Cs2NaGaH6 in Fm-3m by DFT (LDA) → unit-cell volume (Z = 4) 576.0 Å³, volume per atom 14.40 Å³
InSnSiN3 in Pca2_1 by r²SCAN+rVV10 → unit-cell volume 352.8 Å³, number of formula units Z 4
TiMoCo6 in Fm-3m by DFT-r2SCAN → unit-cell volume 356.5 Å³, number of atoms in the cell 32
Cu2AsTe in P-6m2 by MACE-MPA-0 (machine-learned potential) → unit-cell volume (4 atoms) 74.09 Å³, volume per atom 18.52 Å³
BaAg3In in I4mm by PET-MAD-S 1.6 (machine-learned potential) → unit-cell volume (10 atoms) 262.5 Å³, volume per atom 26.25 Å³
HfCoNiSi2 in I-4m2 by PET-OMat-S (machine-learned potential) → unit-cell volume (Z = 2) 134.4 Å³
HfReSn2S8 in C2/m by DFT-PBEsol → unit-cell volume (Z = 2) 536.1 Å³
MgCd2Zn3O6 in Cm by PET-OMat-S+D3(BJ) (machine-learned potential) → unit-cell volume (24 atoms) 323.0 Å³
Fe4Ni in Fmmm by DFT-PBEsol → unit-cell volume 216.6 Å³, number of formula units Z 4, volume per atom 10.83 Å³
B2 TiRu in Pm-3m by SevenNet-0 (machine-learned potential) → unit-cell volume (Z = 1) 29.38 Å³
2H-BaNiO3 in P63/mmc by DFT-PBEsol → unit-cell volume 129.0 Å³, number of atoms in the cell 10, volume per atom 12.90 Å³
LiV4O5F7 in P1 by r²SCAN+U → unit-cell volume 195.5 Å³, number of formula units Z 1
HfTiO4 in I41/a by DFT-PBEsol → unit-cell volume (24 atoms) 252.1 Å³, volume per atom 10.50 Å³
MgSc2HfN4 in P2/m by DFT-r2SCAN → unit-cell volume (8 atoms) 89.98 Å³
LaZnGaAl2 in Imm2 by DFT-PBEsol → unit-cell volume (Z = 2) 197.1 Å³, volume per atom 19.71 Å³
Bi2S2Se in Immm by DFT-PBEsol → unit-cell volume (Z = 2) 293.9 Å³, volume per atom 29.39 Å³
SrGa2O4 in P2_1 by DFT-PBEsol → unit-cell volume 401.6 Å³, number of formula units Z 4
Ga3P2N in I-4m2 by DFT (LDA) → unit-cell volume (12 atoms) 196.6 Å³
η-Hf3N2 in R-3m by r²SCAN+SOC → unit-cell volume (hexagonal axes) 207.5 Å³, number of formula units Z 3, volume per atom 13.83 Å³
Sn3O4 in C2/c by DFT-r2SCAN → unit-cell volume (28 atoms) 496.2 Å³
alpha-Sn in Fd-3m by GFN1-xTB (tight binding) → unit-cell volume 275.4 Å³, number of atoms in the cell 8, volume per atom 34.43 Å³
HfZn2Ge in P4/mmm by r²SCAN+SOC → unit-cell volume (Z = 1) 64.11 Å³
ScRhCu2 in I4/mmm by DFT (LDA) → unit-cell volume (Z = 2) 105.6 Å³
InGaSe3 in R3m by r²SCAN+D3(BJ) → unit-cell volume (hexagonal axes) 381.9 Å³, number of formula units Z 3, volume per atom 25.46 Å³
Ti3Mo3Co7 in R3m by EAM (force field) → unit-cell volume (hexagonal axes) 534.1 Å³, number of atoms in the cell 39
ScRh3Ge2 in P6_3/mmc by DFT-r2SCAN → unit-cell volume 181.7 Å³, number of formula units Z 2
thortveitite-type Cd2V2O7 by PET-OMat-S (machine-learned potential) → unit-cell volume 327.5 Å³, number of atoms in the cell 22
BaSrAl8 in Cmmm by PET-OMAD-S (machine-learned potential) → unit-cell volume 446.9 Å³, number of formula units Z 2
LiMn4O8 in Cm by r²SCAN+U+rVV10 → unit-cell volume (26 atoms) 270.4 Å³
LiSr2TaO5 in Ima2 by BEEF-vdW → unit-cell volume (36 atoms) 505.1 Å³
Zn3CoScO6 in R3m by r²SCAN+U → unit-cell volume (hexagonal axes) 374.9 Å³, number of atoms in the cell 33, volume per atom 11.36 Å³
LiScTi2N4 in Ccc2 by DFT-HSE06 → unit-cell volume (32 atoms) 311.0 Å³, volume per atom 9.720 Å³